DFT results

* Ca₂Sn₂AsP [P4mm]: mBEEF formation energy -0.8 eV per atom
* CaLa₄Zn₅ [P4/mmm]: DFT-PBEsol formation energy -0.3 eV per atom
* CuGa₅O₈ [F-43m], at 300 K: DFT-r2SCAN frequency below which heat is carried in 100 nm grains (50%) 103 cm-1, frequency below which heat is carried in 100 nm grains (90%) 355 cm-1
* Fe₆O₅F₇ [P1]: r2SCAN+U calculated band gap 1.2 eV
* Ag₃ZnGa₂ [Pmmn]: DFT-r2SCAN electrons per atom (filled shells, Ga 4p) 2.5, band centre from the Fermi level (filled shells, Ga 4p) -3.84 eV
* Tl₃CrS₃ [P2₁/m]: r2SCAN+rVV10 electron density of states mass 0.51 m_e, effective density of conduction states at 300 K 9e+18 per cm³, distance to the next conduction band of its spin 0.00 eV, hole mass 0.42 m_e, hole density of states mass 0.62 m_e, effective density of valence states at 300 K 1.2e+19 per cm³
* Sc2Pd6B [R-3m]: DFT-r2SCAN quadrupole coupling size (Pd) 92.7 MHz, highest NQR line (Pd) 25.1 MHz, field gradient Vzz (B) -0.37 ×10²¹ V/m², field gradient's asymmetry (B) 0.00, quadrupole coupling size (B) 0.368 MHz, highest NQR line (B) 0.184 MHz
* V₄CAs₃ [P6₃/mmc], spin-orbit: if heavy: linear response in r2SCAN electron-phonon coupling λ 0.31
* TiSnO₄ [Cm]: DFT-r2SCAN mean on site force constant (Ti) 311 N/m, mean on site force constant (Sn) 415 N/m, mean on site force constant (O) 224 N/m
* La₃NiAlS₇ [P6₃]: DFT-r2SCAN shear modulus 28.1 GPa, Young's modulus 72.7 GPa, Poisson ratio 0.29, density 4.43 g/cm³, hydrostatic bulk modulus 57.3 GPa, universal anisotropy index 1.3
* Cs₃U₂O₆(PO₄) [C2/c]: DFT-r2SCAN hole mass (at 5° from c) 19 m_e, hole mass (along b) 26 m_e, hole mass (at 5° from the normal to the bc plane) 36 m_e
* PtNiCu2 [I-4m2]: EAM (force field) shear modulus (Hill average) 59.73 GPa, Young's modulus (Hill average) 161.1 GPa, energy relative to the P4/mmm structure -11.36 meV/atom, Poisson's ratio (Hill average) 0.349, longitudinal speed of sound in a polycrystal 4.363 km/s, transverse speed of sound in a polycrystal 2.103 km/s
* RbYS2 [R-3m], Cr on Y's site: r2SCAN+rVV10 with HSE06 band edges (remark: further charges may be stable) transition level above valence band (+2/0) 0.20 eV, transition level below conduction band (+2/0) 3.06 eV, transition level above valence band (0/-1) 2.60 eV, transition level below conduction band (0/-1) 0.66 eV
* ZnGeO₃ [Pnma], free holes: r2SCAN + spin-orbit coupling Seebeck coefficient at 900 K (doping 1e+18 per cm³) 852 μV/K, Seebeck coefficient at 900 K (doping 1e+19 per cm³) 654 μV/K, Seebeck coefficient at 900 K (doping 1e+20 per cm³) 456 μV/K, Seebeck coefficient at 900 K (doping 1e+21 per cm³) 259 μV/K
* BaTeS2 [Imm2]: r2SCAN and r2SCAN+rVV10 (remark: signs depend on the cell's orientation) ions' part of the Pockels coefficient (r51) 4.72 pm/V, ions' part of the Pockels coefficient (r33) 0.19 pm/V, ions' part of the Pockels coefficient (r42) 1.86 pm/V, ions' part of the Pockels coefficient (r13) 1.92 pm/V, ions' part of the Pockels coefficient (r23) 0.53 pm/V
* POF [Pna2₁]: r2SCAN+rVV10 field gradient Vzz (F) 16.4 ×10²¹ V/m², field gradient's asymmetry (F) 0.11
* tetradymite (Te₂Bi₂S) [R-3m]: rVV10 (remark: without LO-TO splitting) highest zone-center phonon frequency 183 cm⁻¹
* V₂WO₈ [Cm], substitutional F on the O site (F_{O}), site 2a at 0.0 0 0.62, in the growth that favours it most: r2SCAN with HSE06 band edges (remark: further charges may be stable) formation energy with Fermi level in mid gap -0.88 eV
* Nb5Cr [Cmmm]: AM05 (remark: doubtful: it includes the strain energy of another functional's geometry) formation energy 0.1 eV per atom
* Cd₅S₄Se [I-4]: PET-OMAD-S (machine-learned potential) bulk modulus 58 GPa
* Sr₅Sn₂Sb₆ [Pbam]: r2SCAN+rVV10 mean Bader basin volume (Sr) 21.1 Å³, mean Bader basin volume (Sn) 29.4 Å³, mean Bader basin volume (Sb) 47.0 Å³
* Er₂(CO₃)₃ [I2₁3]: r2SCAN shifted to the HSE06 gap onset of direct absorption at 10 per μm 8.13 eV, direct absorption at 589 nm 0.00 per μm, efficiency of an ideal solar cell 0.5 μm thick by direct absorption 0.0 %
* CdGeAsP [Cc]: HSE06 + spin-orbit coupling undoped conductivity over relaxation time (best conducting, 600 K) 9e-05 ×10¹⁸ per Ω m s, undoped conductivity over relaxation time (best conducting, 900 K) 0.0056 ×10¹⁸ per Ω m s, undoped conductivity over relaxation time (second, 600 K) 7.1e-05 ×10¹⁸ per Ω m s, undoped conductivity over relaxation time (second, 900 K) 0.0046 ×10¹⁸ per Ω m s, undoped conductivity over relaxation time (third, 600 K) 7e-05 ×10¹⁸ per Ω m s, undoped conductivity over relaxation time (third, 900 K) 0.0046 ×10¹⁸ per Ω m s
* GdPSe₃S [P-1]: r2SCAN+rVV10 exfoliation energy 15.4 meV/Å², exfoliation energy 57 meV/atom, layer ionisation energy 6.40 eV, layer electron affinity 4.34 eV